Computed values

At the r2SCAN with HSE06 band edges level, Li on Mg's site in CaMg3SiN4 (I41/a) (site 16f at 0.02 0.09 0.06) (remark: further charges may be stable) shows an unpaired electron count at charge 0 of 1 and an unpaired electron count at charge -1 of 0.00.

According to r2SCAN+rVV10 with HSE06 band edges, the point defect C_P in monoclinic BaP3 (No. 12) (4i position, fractional coordinates 0.41, 0, 0.02) has an unpaired electron count at charge +1 of 0.00, an unpaired electron count at charge 0 of 1 and an unpaired electron count at charge -1 of 0.00.

According to r2SCAN with HSE06 band edges, the point defect V_O in tetragonal Hf2ON2 (No. 139) (remark: further charges may be stable) has an unpaired electron count at charge +1 of 1 and an unpaired electron count at charge 0 of 0.00.

At the r2SCAN with HSE06 band edges level, the point defect V_O in rhombohedral Nb2Ba4TeO12 (No. 160) (9b (0.17, 0.83, 0.5)) (remark: further charges may be stable) shows an unpaired electron count at charge +2 of 0.00 and an unpaired electron count at charge +1 of 1.

At the r2SCAN+rVV10 with HSE06 band edges level, the point defect V_H in monoclinic SnHPO4 (No. 14) (remark: further charges may be stable) shows an unpaired electron count at charge 0 of 1 and an unpaired electron count at charge -1 of 0.00.

According to r2SCAN with HSE06 band edges, the point defect V_Si in X2-Y2SiO5 has an unpaired electron count at charge +3 of 1, an unpaired electron count at charge +2 of 0.00, an unpaired electron count at charge +1 of 1, an unpaired electron count at charge 0 of 2, an unpaired electron count at charge -1 of 1 and an unpaired electron count at charge -2 of 0.00.

According to r2SCAN with HSE06 band edges, the point defect F_i in orthorhombic YOF (No. 62) (remark: further charges may be stable) has an unpaired electron count at charge 0 of 1 and an unpaired electron count at charge -1 of 0.00.

According to r2SCAN with HSE06 band edges, the point defect Li_Ca in cubic Al2Ca3Si3O12 (No. 230) (remark: further charges may be stable) has an unpaired electron count at charge 0 of 1 and an unpaired electron count at charge -1 of 0.00.

At the r2SCAN with HSE06 band edges level, As vacancy in BaZn2(AsO4)2 (P21/c) (site 4e at 0.06 0.09 0.74) shows an unpaired electron count at charge +3 of 0.00, an unpaired electron count at charge +2 of 1, an unpaired electron count at charge +1 of 0.00, an unpaired electron count at charge 0 of 1, an unpaired electron count at charge -1 of 0.00 and an unpaired electron count at charge -2 of 1.

According to r2SCAN+rVV10 with HSE06 band edges, the point defect V_Te in tetragonal InMg2AgTe4 (No. 121) has an unpaired electron count at charge +2 of 0.00, an unpaired electron count at charge 0 of 0.00 and an unpaired electron count at charge -1 of 1.

At the r2SCAN+rVV10 with HSE06 band edges level, the point defect N_O in orthorhombic PtOF2 (No. 29) shows an unpaired electron count at charge 0 of 1.

At the r2SCAN with HSE06 band edges level, the point defect Mg_Sc in monoclinic ordered Sc0.125Ga0.875N (No. 8) (remark: further charges may be stable) shows an unpaired electron count at charge 0 of 1 and an unpaired electron count at charge -1 of 0.00.

At the r2SCAN+rVV10 with HSE06 band edges level, the point defect V_H in monoclinic C12H10MgO5S (No. 15) (Wyckoff position 8f (0.19, 0.31, 0.2)) shows an unpaired electron count at charge 0 of 1 and an unpaired electron count at charge -1 of 0.00.

According to r2SCAN+rVV10 with HSE06 band edges, N on Sb's site in hexagonal antiperovskite Ba3SbN (P63/mmc) has an unpaired electron count at charge +3 of 1, an unpaired electron count at charge +2 of 0.00 and an unpaired electron count at charge 0 of 0.00.

At the r2SCAN with HSE06 band edges level, the point defect Ga_As in wurtzite GaAs (No. 186) shows an unpaired electron count at charge -1 of 1 and an unpaired electron count at charge -2 of 0.00.

According to r2SCAN with HSE06 band edges, Al on Mg's site in Mg2Ge3O8 (C2/m) (remark: further charges may be stable) has an unpaired electron count at charge +1 of 0.00 and an unpaired electron count at charge 0 of 1.

According to r2SCAN with HSE06 band edges, the point defect Nb_i in orthorhombic Nb3LiO8 (No. 63) (remark: further charges may be stable) has an unpaired electron count at charge +5 of 0.00 and an unpaired electron count at charge +4 of 1.

At the r2SCAN with HSE06 band edges level, the point defect K_Ba in orthorhombic BaSiO3 (No. 19) (remark: further charges may be stable) shows an unpaired electron count at charge 0 of 1 and an unpaired electron count at charge -1 of 0.00.

According to r2SCAN with HSE06 band edges, Cl on O's site in CaV2O6 (C2/m) (site 4i at 0.09 0 0.73) has an unpaired electron count at charge +1 of 0.00 and an unpaired electron count at charge 0 of 1.

According to r2SCAN+rVV10 with HSE06 band edges, Se on Cl's site in ScOCl (Pmmn) (remark: further charges may be stable) has an unpaired electron count at charge +3 of 0.00, an unpaired electron count at charge 0 of 1 and an unpaired electron count at charge -1 of 0.00.

According to r2SCAN with HSE06 band edges, the point defect H_i in monoclinic Mo2YSbO9 (No. 15) has an unpaired electron count at charge +1 of 0.00, an unpaired electron count at charge 0 of 1 and an unpaired electron count at charge -1 of 0.00.

At the r2SCAN+rVV10 with HSE06 band edges level, the point defect Sb_Sn in kesterite SnZnAg2Te4 shows an unpaired electron count at charge +1 of 0.00, an unpaired electron count at charge 0 of 1 and an unpaired electron count at charge -1 of 0.00.

According to r2SCAN with HSE06 band edges, the point defect Al_Si in γ-Ca2SiO4 (No. 62) (remark: further charges may be stable) has an unpaired electron count at charge 0 of 1 and an unpaired electron count at charge -1 of 0.00.

At the r2SCAN with HSE06 band edges level, the point defect O_i in 3R-InCuO2 shows an unpaired electron count at charge +1 of 1 and an unpaired electron count at charge 0 of 2.

According to r2SCAN with HSE06 band edges, the point defect Cl_O in orthorhombic MoO3 (No. 33) (Wyckoff position 4a (0.25, 0.27, 0.04)) (remark: further charges may be stable) has an unpaired electron count at charge +1 of 0.00 and an unpaired electron count at charge 0 of 1.

According to r2SCAN with HSE06 band edges, the point defect V_Nb in monoclinic NbAlSr4O8 (No. 14) (remark: further charges may be stable) has an unpaired electron count at charge +3 of 2, an unpaired electron count at charge +2 of 1, an unpaired electron count at charge +1 of 0.00, an unpaired electron count at charge 0 of 1, an unpaired electron count at charge -1 of 0.00 and an unpaired electron count at charge -5 of 0.00.

According to r2SCAN with HSE06 band edges, the point defect Li_i in beta-Mg2P2O7 (No. 12) (remark: further charges may be stable) has an unpaired electron count at charge +1 of 0.00 and an unpaired electron count at charge 0 of 1.

At the r2SCAN+rVV10 with HSE06 band edges level, N on Se's site in BaLaAuSeS2 (Cmcm) shows an unpaired electron count at charge +1 of 0.00, an unpaired electron count at charge 0 of 1 and an unpaired electron count at charge -1 of 0.00.

At the r2SCAN with HSE06 band edges level, Al on C's site in Be2C (Fm-3m) (remark: further charges may be stable) shows an unpaired electron count at charge +3 of 0.00, an unpaired electron count at charge +2 of 1, an unpaired electron count at charge +1 of 0.00, an unpaired electron count at charge 0 of 1 and an unpaired electron count at charge -1 of 0.00.

At the r2SCAN+rVV10 with HSE06 band edges level, the point defect Te_Zn in tetragonal ordered Mg0.5Zn0.5Te (No. 122) shows an unpaired electron count at charge +2 of 0.00, an unpaired electron count at charge +1 of 1, an unpaired electron count at charge 0 of 0.00, an unpaired electron count at charge -1 of 1 and an unpaired electron count at charge -2 of 0.00.

According to r2SCAN with HSE06 band edges, the point defect Mg_Li in triclinic Nb2Li8O9 (No. 2) (2i position, fractional coordinates 0.29, 0.63, 0.05) (remark: further charges may be stable) has an unpaired electron count at charge +1 of 0.00 and an unpaired electron count at charge 0 of 1.

At the r2SCAN with HSE06 band edges level, the point defect Zr_Sc in tetragonal Sc2Sr3O6 (No. 139) (remark: further charges may be stable) shows an unpaired electron count at charge +1 of 0.00 and an unpaired electron count at charge 0 of 1.